rhombohedral WCu in R-3m, no. 166
functional: EAM (force field)
unit cell volume (hexagonal axes): 90.88 Å³
number of atoms in the cell: 6
volume per atom: 15.15 Å³

cubic Sb in Fm-3m, no. 225
functional: CHGNet 0.3.0 (machine-learned potential)
unit cell volume (4 atoms): 109.9 Å³

Cs2K2CdP2 in R-3m
functional: DFT-LDA
unit cell volume (hexagonal axes, 21 atoms): 779.1 Å³

CuIn2Bi in R3m
functional: SevenNet-0 (machine-learned potential)
unit cell volume (hexagonal axes): 302.4 Å³
number of atoms in the cell: 12